Calculated properties

Q: What does DFT (r2SCAN) give for Hf3NiZn2Al3 (P-62m)?
A: The shear modulus is 93.6 GPa, the Young's modulus of elasticity is 229 GPa, the Poisson ratio is 0.22, the density is 9.14 g/cm^3, the bulk modulus B is 138 GPa and the elastic anisotropy (universal index) is 0.51.

Q: What does DFT (r2SCAN) give for ordered BeTe0.5Se0.5 (P-4m2)?
A: The shear modulus is 49 GPa and the Young's modulus of elasticity is 118 GPa.